{"compound": "Rb5GaI6 (rubidium gallium iodide)", "space_group": "C2/m", "method": "r2SCAN+rVV10", "formation energy per atom [eV atom⁻¹]": -1.46}